- CsAgN₂O₆ [C2/m]: r²SCAN+rVV10 cell volume (Z = 4) 596.8 Å³, volume per atom 14.92 Å³
- Mg2PbHgTe4 [P3m1]: SevenNet-0+D3(BJ) (machine-learned potential) unit cell volume (Z = 1) 291.4 Å³, volume per atom 36.43 Å³
- Hf₂Ca₂S₃O₃ [Fmm2]: r²SCAN unit cell volume 707.3 Å³, number of formula units Z 4
- monoclinic fergusonite lutetium orthoniobate: HSE06 cell volume V (Z = 4) 285.2 Å³
- Li₂NaBO₃ [P2₁/m]: r²SCAN unit cell volume 134.1 Å³, number of formula units Z 2, volume per atom 9.580 Å³
- HfTiN2 [P-3m1]: GGA-PBE unit cell volume 44.40 Å³, number of formula units Z 1
- gallium(III) phosphide: GGA-PBE unit-cell volume (8 atoms) 166.7 Å³
- K2EuSiSe5 [P21/c]: r²SCAN unit cell volume (36 atoms) 1032 Å³
- Pb₃GeTe₄ [P4/mmm]: r²SCAN+rVV10 unit cell volume (8 atoms) 260.2 Å³
- In [I4/mmm]: SCAN conventional cell volume 51.47 Å³, number of atoms in the cell 2
- AlGaIn₂P₄ [P3m1]: WC volume of the conventional unit cell (8 atoms) 185.8 Å³
- manganese diboride [P6/mmm]: GGA-PBEsol unit cell volume (3 atoms) 22.23 Å³
- TaTiRhMg₂O₈ [C2]: HSE06 unit cell volume 293.8 Å³, number of formula units Z 2, volume per atom 11.30 Å³
- Ca3PtIn3Si2 [P-62m]: r²SCAN cell volume V 202.4 Å³, number of atoms in the cell 9
- Cs4LiAgV2O8 [Cm]: PET-OMAD-S+D3(BJ) (machine-learned potential) volume of the conventional unit cell (Z = 2) 585.3 Å³
- Tl3(SeO4)2 [R-3m]: r²SCAN+rVV10 volume of the conventional unit cell (hexagonal axes) 616.6 Å³, number of atoms in the cell 39, volume per atom 15.81 Å³
- ZnSrBaTeO₆ [Cm]: r²SCAN+D4 volume of the conventional unit cell 259.3 Å³, number of atoms in the cell 20
- Ni3Pd5Cu4 [P4/mmm]: r²SCAN conventional cell volume (12 atoms) 153.0 Å³
- MnAgIO₆ [P312]: r²SCAN+U cell volume (Z = 1) 113.8 Å³
- Au3Cu [Pm-3m]: GGA-PBEsol unit cell volume 62.77 Å³, number of atoms in the cell 4
- Y3Al4 [Immm]: GGA-PBEsol unit cell volume 312.6 Å³, number of formula units Z 2
- ZnFe₃ [R-3m]: r²SCAN+rVV10 unit cell volume (hexagonal axes) 143.3 Å³, number of atoms in the cell 12
- Be₃PbS₃Se [Pmm2]: PET-OMat-S (machine-learned potential) unit cell volume 153.1 Å³, number of atoms in the cell 8
- spiroffite (Mn₂Te₃O₈): r²SCAN+U conventional cell volume 825.8 Å³, number of atoms in the cell 52, volume per atom 15.88 Å³
- BiIn₂LiSe₂ [I-4m2]: GGA-PBEsol unit cell volume (12 atoms) 352.7 Å³
- Nb₃Bi₅O₁₅ [Pnc2]: r²SCAN+rVV10 volume of the unit cell 646.8 Å³, number of atoms in the cell 46, volume per atom 14.06 Å³
- Fe₃BaCsF₁₂ [C2/c]: r²SCAN+U unit cell volume 2164 Å³, number of formula units Z 8
- PtBa₂H₆ [Cmce]: r²SCAN unit cell volume 577.4 Å³, number of formula units Z 4, volume per atom 16.04 Å³
- anti-CdCl2-type yttrium hypocarbide: MACE-MPA-0 (machine-learned potential) unit cell volume (hexagonal axes, Z = 3) 210.0 Å³, volume per atom 23.33 Å³
- AlBSb₂ [P3m1]: GGA-PBEsol unit cell volume 93.26 Å³, number of atoms in the cell 4
- Ga₄PAs₃ [P3m1]: PET-OMat-S (machine-learned potential) volume of the unit cell 184.4 Å³, number of atoms in the cell 8, volume per atom 23.05 Å³
- Mg₂Cu₂Li₂PH₄Br₉ [P1]: r²SCAN unit cell volume 474.6 Å³, number of formula units Z 1, volume per atom 23.73 Å³